First-principles data

GaTiSi (space group Cmcm) (-1.2% (001) biaxial strain) was studied in PBEsol+DMFT, where its coefficient of the T-linear term in the electronic heat capacity equals 4.344 mJ/(mol K²).
Within PBEsol+DMFT, Pd₃SmB (space group Pm3̄m) is found to have a coefficient of the T-linear term in the electronic heat capacity of 7.095 mJ/(mol K²).
Within r²SCAN, Fe₂LaB₂ (space group I4/mmm) is found to have an energy above the hull (EAH) of 70 meV per atom, a cohesive energy E_c of 5.37 eV per atom, an electronic DOS g(E_F) of 0.45 per eV per atom, a bare linear specific-heat coefficient γ_b of 5.35 mJ/(mol K²) and a theoretical density of 6.61 g/cm³.
Within r²SCAN, MgY₂S₃ (space group P3̄m1) is found to have an energy above the hull (EAH) of 40 meV per atom, a cohesive energy E_c of 5.17 eV per atom, an electronic DOS g(E_F) of 0.29 per eV per atom, a bare linear specific-heat coefficient γ_b of 4.08 mJ/(mol K²) and a theoretical density of 4.10 g/cm³.
Within r²SCAN, Zr₄PS₅ (space group C2/m) is found to have an energy above the hull (EAH) of 25 meV per atom, a cohesive energy E_c of 5.85 eV per atom, an electronic DOS g(E_F) of 0.39 per eV per atom, a bare linear specific-heat coefficient γ_b of 9.1 mJ/(mol K²) and a theoretical density of 4.36 g/cm³.
Sc₄La₂Ge₃O₂ (space group I4/mmm) was studied in r²SCAN, where its energy above the hull (EAH) equals 27 meV per atom, its cohesive energy E_c equals 5.58 eV per atom, its electronic DOS g(E_F) equals 0.32 per eV per atom, its bare linear specific-heat coefficient γ_b equals 8.2 mJ/(mol K²) and its theoretical density equals 5.29 g/cm³.
Within PBEsol+DMFT, CoN (space group Fm-3m) is found to have a coefficient of the T-linear term in the electronic heat capacity of 9.008 mJ/(mol K²).
Within r²SCAN, ZrMnB4 (space group Pbam) is found to have an energy above the hull (EAH) of 0.0 meV per atom, a cohesive energy E_c of 6.32 eV per atom, an electronic DOS g(E_F) of 0.25 per eV per atom, a bare linear specific-heat coefficient γ_b of 3.54 mJ/(mol K²) and a theoretical density of 5.86 g/cm³.
Sc₆SiBi₂ (space group P6̄2m) was studied in r²SCAN, where its energy above the hull (EAH) equals 1 meV per atom, its cohesive energy E_c equals 4.39 eV per atom, its electronic DOS g(E_F) equals 0.77 per eV per atom, its bare linear specific-heat coefficient γ_b equals 16.38 mJ/(mol K²), its theoretical density equals 5.71 g/cm³ and its formation energy with SOC equals -0.659 eV per atom.
Within r²SCAN, Ir₆Ti₅Mg (space group Immm) is found to have an energy above the hull (EAH) of 31 meV per atom, a cohesive energy E_c of 6.55 eV per atom, an electronic DOS g(E_F) of 0.75 per eV per atom, a bare linear specific-heat coefficient γ_b of 21.1 mJ/(mol K²), a theoretical density of 13.17 g/cm³ and a formation energy with SOC of -0.884 eV per atom.
Within r2SCAN+rVV10, BiAuY₄Se₂ (space group P2/m) is found to have an energy above the hull (EAH) of 79 meV per atom, a cohesive energy E_c of 5.13 eV per atom, an electronic DOS g(E_F) of 0.49 per eV per atom, a bare linear specific-heat coefficient γ_b of 9.20 mJ/(mol K²), a theoretical density of 7.31 g/cm³ and a formation energy with SOC of -1.490 eV per atom.
BiSn₂In (space group I4̄2d) was studied in r2SCAN+rVV10, where its energy above the hull (EAH) equals 101 meV per atom, its cohesive energy E_c equals 2.95 eV per atom, its electronic DOS g(E_F) equals 0.11 per eV per atom, its bare linear specific-heat coefficient γ_b equals 1.00 mJ/(mol K²), its theoretical density equals 6.32 g/cm³ and its formation energy with SOC equals 0.090 eV per atom.
amorphous (ZnO)₀.₇₀₅(SnO₂)₀.₂₅₉(Al₂O₃)₀.₀₃₆ was studied in r2SCAN+rVV10 (remark: a learned potential made the glass), where its S_vib at T = 300 K equals 2.60 k_B per atom and its zero-point energy equals 63.2 meV per atom.
Within r²SCAN, Al₆ZnAg (space group Amm2) is found to have an energy above the hull (EAH) of 58 meV per atom, a cohesive energy E_c of 3.19 eV per atom, an electronic DOS g(E_F) of 0.36 per eV per atom, a bare linear specific-heat coefficient γ_b of 6.80 mJ/(mol K²) and a theoretical density of 4.34 g/cm³.
Within r²SCAN, LaPdGa5 (space group P4/mmm) is found to have an energy above the hull (EAH) of 119 meV per atom, a cohesive energy E_c of 3.69 eV per atom, an electronic DOS g(E_F) of 0.41 per eV per atom, a bare linear specific-heat coefficient γ_b of 6.79 mJ/(mol K²) and a theoretical density of 7.10 g/cm³.
Within PBEsol+DMFT, Ni₂LiP₂ (space group Fmmm) is found to have a coefficient of the T-linear term in the electronic heat capacity of 6.850 mJ/(mol K²).